Re5Al4Si6 [I4, tetragonal] | r2SCAN | volume of the conventional unit cell (30 atoms): 399.6 Å³
Mg2TiO4 [Pbam, orthorhombic] | HSE06 | volume of the conventional unit cell (14 atoms): 142.0 Å³ | volume per atom: 10.14 Å³
Ti2HfC3 [I4/mmm, tetragonal] | PBEsol | volume of the unit cell: 129.2 Å³ | number of atoms in the cell: 12
CaGa2 [P6_3/mmc, hexagonal] | r2SCAN | cell volume: 125.9 Å³ | number of atoms in the cell: 6
Ga2SnTe4 [I422, tetragonal] | r²SCAN+rVV10 | conventional cell volume: 430.8 Å³ | number of atoms in the cell: 14
InBrI2 [P-1, triclinic] | rVV10 | volume of the conventional unit cell (Z = 2): 330.2 Å³
Tl3VSe4 [I-43m, cubic] | LDA | volume of the conventional unit cell: 433.9 Å³ | number of formula units Z: 2
CaZrAg2Pb2 [P-62m, hexagonal] | PET-MAD-S 1.6 (machine-learned potential) | cell volume V: 426.2 Å³ | number of formula units Z: 3 | volume per atom: 23.68 Å³
MoSeS [P-6m2, hexagonal] | PBE+D3(BJ) | unit-cell volume: 221.9 Å³ | number of atoms in the cell: 12
TiPd [P4/mmm, tetragonal] | r2SCAN | volume of the conventional unit cell: 30.86 Å³ | number of formula units Z: 1
Cs2S [P4_2/mnm, tetragonal] | r²SCAN+D3(BJ) | unit cell volume (Z = 2): 323.9 Å³ | volume per atom: 53.99 Å³
Sc3GaO6 [R-3] | r2SCAN | cell volume (hexagonal axes, 60 atoms): 681.6 Å³
InGaS3 [P61] | r²SCANh | unit cell volume: 715.2 Å³ | number of formula units Z: 6
TaSbRh6 [P4/mmm, tetragonal] | HSE06 | unit cell volume: 116.5 Å³ | number of formula units Z: 1
PbSnO3 [P4/mbm] | PBEsol | unit cell volume (Z = 2): 134.8 Å³ | volume per atom: 13.48 Å³
ZrSi4C5 [R3m, rhombohedral] | PET-OMat-S (machine-learned potential) | volume of the conventional unit cell (hexagonal axes): 349.4 Å³ | number of atoms in the cell: 30